When Caᵢ in Ca₂Pt₃O₈ (R3̄m, No. 166) is calculated with HSE06 (remark: further charges may be stable), the ε(0/2+) − E_v is 1.58 eV and the E_c − ε(0/2+) is 1.34 eV.

When Ta₅Pd₂ (I4/mmm, No. 139) (uniaxial strain ∥ [100]: +1.2%) is calculated with EAM (force field), the strain energy is 0.754 meV per atom and the uniaxial normal stress (compression negative) is 1.181 GPa.

When MgHg₂CdS₄ (I4̄2m, No. 121) is calculated with r2SCAN+SOC (remark: The undoped crystal's own electrons and holes change the coefficient by 10 μV/K or more up to 10¹⁸ per cm³ at 900 K, and the second set's often at heavier doping and lower temperature too. Those values hang on the gap, and on giving electrons and holes the same relaxation time. r2SCAN usually makes a gap too narrow. HSE06 gives these bands a gap of 1.74 eV), the intrinsic thermopower at 600 K with a scattering rate proportional to the density of states is -941 μV/K and the intrinsic thermopower at 900 K with a scattering rate proportional to the density of states is -616 μV/K.

We ran optB86b-vdW on La₂ScSi₂ (Immm, No. 71) and found that its electronic DOS in a window of about ±0.2 eV centered on the Fermi energy is 1.026 states/eV per atom.

We ran r2SCAN+rVV10 on RbGdS₂ (R3̄m, No. 166) and found that its Weiss temperature is -11 K.

We ran r2SCAN+SOC on mobile electrons in ScWN₃ (P2₁/m, No. 11) and found that its S (600 K, doping 1e+18 cm⁻³) is -570 μV/K, its S (600 K, doping 1e+19 cm⁻³) is -374 μV/K, its S (600 K, doping 1e+20 cm⁻³) is -193 μV/K and its S (600 K, doping 1e+21 cm⁻³) is -94 μV/K.

When Rb₄U₃O₈(AsO₄)₂ (P2₁/m, No. 11) is calculated with r2SCAN, the ratio of bulk to shear moduli (K/G) is 1.71, the longitudinal speed of sound is 3.67 km/s, the v_t is 2.10 km/s, the v_m is 2.34 km/s, the Θ_D is 269 K and the minimum phonon thermal conductivity is 0.65 W/m·K.

When Cu2HgSiSe4 (I-42m) is calculated with HSE06, the calculated E_g is 0.93 eV.

We ran r2SCAN+rVV10 shifted to the HSE06 gap on Cs₂P₃ (Fmmm, No. 69) and found that its RI (long-wavelength limit) is 2.43, its electronic dielectric constant is 5.93, its real refractive index (589 nm) is 3.38, its optical birefringence (λ → ∞) is 0.553, its double refraction for 589 nm light is 1.874 and its direct absorption onset at α = 1 μm⁻¹ is 1.83 eV.

We ran r2SCAN on Mg2Nb2O7 (P-1) and found that its bulk modulus (K) is 81.6 GPa.

When the (112̄1) face of Hf₃Cu₄Si₂ (P6̄2m, No. 189) (terminated by 2 Si, with 2 Hf beneath) is calculated with r2SCAN, the work function is 4.41 eV.

When C6H4F4I2N2 (P-1) is calculated with LDA (remark: doubtful: it includes the strain energy of another functional's geometry), the ΔH_f is -0.53 eV per atom.

We ran r2SCAN+rVV10 on Na₃CmI₆ (C2, No. 5) and found that its E above hull is 11 meV per atom, its cohesive energy is 3.11 eV per atom, its density is 4.71 g cm⁻³, its net magnetic moment is 7 μB per formula unit and its formation enthalpy with spin-orbit coupling is -1.464 eV per atom.

When Ba3Ta6Si4O26 (P-62m) is calculated with r2SCAN, the frequency ω of the strongest infrared-active mode is 753 cm-1, the maximum IR mode intensity is 12743 km/mol, the total infrared intensity is 58979 km/mol and the highest LO frequency of the IR-active modes is 1233 cm-1.

When CuSO4·5H2O (P-1) is calculated with r2SCAN+rVV10, the net magnetic moment μ is 0.05 μB/atom.

When Ba₃Ag₂Zn₄ (C2/m, No. 12) is calculated with r2SCAN, the elastic stiffness C46 is -0.5 GPa.

We ran r2SCAN on TaCoAl (P6̄2m, No. 189) and found that its ΔH_f is -0.34 eV per atom.

When Cl(O) in BaZnP₂O₇ (P1̄, No. 2) (Wyckoff position 2i (0.3, 0.65, 0.43)) is calculated with HSE06, the ε(−/+) − E_v is 4.47 eV and the E_c − ε(−/+) is 2.03 eV.

When Ca₄OCl₆ (P6₃mc, No. 186) is calculated with r2SCAN, the ω_max is 476 cm-1, the ω_LO,max at Γ is 476 cm-1, the mean vibrational frequency is 184 cm-1, the Θ_D from the first moment of the phonon DOS is 353 K, the width of the largest phonon bandgap is 90 cm-1 and the energy of zero-point lattice vibrations is 34.2 meV per atom.

When chalcopyrite InAlAs2 (I-42d) (at 600 K) is calculated with r2SCAN+rVV10, the cubic force at classical thermal amplitudes (% of harmonic) is 24, the percentage contribution of four-phonon processes to the scattering of heat-carrying phonons is 22 and the percentage contribution of tunneling to thermal conductivity is 2.

We ran r2SCAN on Ca₄AsPO (I4mm, No. 107) and found that its most intense Raman peak is 134 cm-1, its percentage of the total Raman spectral area in the strongest line is 47, its Raman scattering efficiency of the most intense mode is 200 ×10⁻⁹ per cm per sr, its Raman scattering efficiency dS/dΩ summed over all modes is 430 ×10⁻⁹ per cm per sr and its directionally averaged high-frequency permittivity is 6.70.

We ran r2SCAN on Nd4Si3S12 (R3c) and found that its electron effective mass m* is 1.80 m₀.

When NbMoCo (I4mm, No. 107) is calculated with PBEsol, the cell volume per atom is 14.2 A^3/atom.

When mobile electrons in PtSi₃P₂ (P1, No. 1) is calculated with HSE06+SOC, the S (300 K, doping 1e+18 cm⁻³) is -365 μV/K, the S (300 K, doping 1e+19 cm⁻³) is -180 μV/K, the S (300 K, doping 1e+20 cm⁻³) is -59 μV/K and the S (300 K, doping 1e+21 cm⁻³) is -43 μV/K.

When RbAg₃Se₂ (C2/m, No. 12) is calculated with r2SCAN, the electron DOS mass m_de is 0.17 m₀, the N_C (300 K) is 1.7e+18 cm^-3, the energy separation between the two lowest conduction bands is 1.27 eV, the hole mass is 0.73 m₀, the density of states effective mass of holes is 2.3 m₀ and the effective density of states in the valence band at 300 K is 9e+19 cm^-3.

When VMoRu (P4/nmm, No. 129) is calculated with r2SCAN, the ε_2^inter(3 eV) is 29 and the ε_2^inter(5 eV) is 14.

When the (100) face of BaAl₄Sb₂O₁₂ (I4/m, No. 87) (terminated by a half layer of Ba, with 2 O beneath, from the bulk band edges) is calculated with HSE06, the surface ionization energy is 7.33 eV.

We ran r2SCAN+U on MoSiO₄ (I4₁/amd, No. 141) (ISPIN = 1) and found that its density is 4.95 g cm⁻³.

When Ag2NiGaF7 (Imma) is calculated with HSE06, the calculated E_g is 3.65 eV.

We ran r2SCAN on CuMgScSe₃ (Cmcm, No. 63) and found that its average Cu vibrational frequency ω_av is 127 cm-1, its average Mg vibrational frequency ω_av is 138 cm-1, its average Sc vibrational frequency ω_av is 180 cm-1 and its average Se vibrational frequency ω_av is 136 cm-1.

When Fr₂AgGaF₆ (Fm3̄m, No. 225) (biaxial ε_∥ = -1.5%, (111) plane) is calculated with HSE06+BSE, the binding energy of the first direct exciton is 2.148 eV and the refractive index n at 589 nm with electron-hole interaction is 1.623.

We ran r2SCAN+SOC on mobile electrons in MgSiP₂ (Pna2₁, No. 33) and found that its S (600 K, doping 1e+18 cm⁻³) is -692 μV/K, its S (600 K, doping 1e+19 cm⁻³) is -494 μV/K, its S (600 K, doping 1e+20 cm⁻³) is -300 μV/K and its S (600 K, doping 1e+21 cm⁻³) is -121 μV/K.